Computed values

Calculations on Ba2Au2Ag2Sn3Ge (C2, #5) with HISS+SOC yield a volume of the unit cell (20 atoms) of 509.9 Å³.
With PBE, we obtain for LiBiO3 (R-3c, #167) a volume of the unit cell (hexagonal axes) of 372.8 Å³, a number of atoms in the cell of 30 and a volume per atom of 12.43 Å³.
With MACE-MPA-0 (machine-learned potential), we obtain for Pd5SnGe (P4/mmm, #123) a volume of the unit cell (7 atoms) of 116.3 Å³.
Calculations on Bi5Ti2Ta15Nb2O54 (P1, #1) with r2SCANh yield a volume of the unit cell (Z = 1) of 975.0 Å³.
With PET-OMat-S (machine-learned potential), we obtain for Hf2WTiO8 (Cmm2, #35) a volume of the unit cell of 291.1 Å³ and a number of formula units Z of 2.
With PBEsol, we obtain for Ca3Y (P4/nmm, #129) a volume of the unit cell of 301.5 Å³, a number of atoms in the cell of 8 and a volume per atom of 37.68 Å³.
With PBE, we obtain for Sn2PbSi (R3m, #160) a volume of the unit cell (hexagonal axes) of 402.7 Å³ and a number of formula units Z of 3.
With GFN1-xTB (tight binding), we obtain for Co2NiSi6 (Cmmm, #65) a volume of the unit cell of 503.5 Å³, a number of formula units Z of 4 and a volume per atom of 13.99 Å³.
With MACE-MPA-0+D3(BJ) (machine-learned potential), we obtain for SnO2 (C2/c) a volume of the unit cell (48 atoms) of 725.7 Å³ and a volume per atom of 15.12 Å³.
With r²SCAN, we obtain for Sc3VCr2CH (Fd-3m, #227) a volume of the unit cell (128 atoms) of 1925 Å³.
With r²SCAN, we obtain for Cu2ZnSiSe4 (Pmn21) a volume of the unit cell (Z = 2) of 338.1 Å³ and a volume per atom of 21.13 Å³.
With r2SCAN+rVV10, we obtain for W3Sn (Pm-3n, #223) a volume of the unit cell of 131.7 Å³ and a number of atoms in the cell of 8.
Calculations on ZnPbS2 (P4mm) with MACE-MPA-0 (machine-learned potential) yield a volume of the unit cell of 100.7 Å³ and a number of formula units Z of 1.
With r2SCAN+U, we obtain for TlPbCuGeO4 (P21/c, #14) a volume of the unit cell of 587.8 Å³ and a number of formula units Z of 4.
With PBEsol, we obtain for Ni3Sb2 (Ibam) a volume of the unit cell (20 atoms) of 307.7 Å³.
With HSE06+D3, we obtain for α-MgCl2 (R-3m) a volume of the unit cell (hexagonal axes, Z = 3) of 205.8 Å³ and a volume per atom of 22.87 Å³.
Calculations on Zr2N (P42/mnm, #136) with PBEsol yield a volume of the unit cell (6 atoms) of 94.47 Å³.
Calculations on RuC2 (Pmmn, #59) with PBEsol yield a volume of the unit cell (6 atoms) of 55.33 Å³ and a volume per atom of 9.221 Å³.
Calculations on ZnNiGaAl (P4mm, #99) with HSE06 yield a volume of the unit cell (4 atoms) of 54.74 Å³.
With r²SCAN, we obtain for Nd3Pt8Ga3 (C2/m, #12) a volume of the unit cell (28 atoms) of 531.4 Å³ and a volume per atom of 18.98 Å³.
Calculations on NaLiMgSe2 (I-4m2) with SCAN0 yield a volume of the unit cell of 228.3 Å³ and a number of formula units Z of 2.
Calculations on ZrNbF6 (Fm-3m, #225) with r²SCAN yield a volume of the unit cell of 574.4 Å³, a number of atoms in the cell of 32 and a volume per atom of 17.95 Å³.
Calculations on Rb2NaTlCl4 (P2/m, #10) with r2SCAN+rVV10 yield a volume of the unit cell of 248.2 Å³ and a number of atoms in the cell of 8.
With PBEsol, we obtain for CsTlHg2Sb2 (P-3m1, #164) a volume of the unit cell of 206.2 Å³, a number of formula units Z of 1 and a volume per atom of 34.37 Å³.
With mBEEF, we obtain for K3CdH5 (I4/mcm) a volume of the unit cell (36 atoms) of 711.7 Å³ and a volume per atom of 19.77 Å³.
With r2SCAN+rVV10, we obtain for Ni2MnF8 (P-1) a volume of the unit cell (11 atoms) of 127.2 Å³.
With r²SCAN, we obtain for NaCaCdBi (F-43m, #216) a volume of the unit cell (Z = 4) of 452.5 Å³.
Calculations on CsPbI2Br (Pmmm, #47) with optB88-vdW yield a volume of the unit cell (Z = 1) of 232.7 Å³.
With r²SCAN, we obtain for LiFeSe2 (P3m1, #156) a volume of the unit cell of 92.88 Å³ and a number of atoms in the cell of 4.
With r2SCAN+D3(BJ)-ATM, we obtain for ordered Cd0.75Hg0.25Te (R3m, #160) a volume of the unit cell (hexagonal axes, 24 atoms) of 835.4 Å³ and a volume per atom of 34.81 Å³.
Calculations on PrNi5 (P6/mmm, #191) with rVV10 yield a volume of the unit cell (6 atoms) of 87.12 Å³.
With r²SCAN, we obtain for MgTiO3 (I4/mcm, #140) a volume of the unit cell of 207.6 Å³ and a number of atoms in the cell of 20.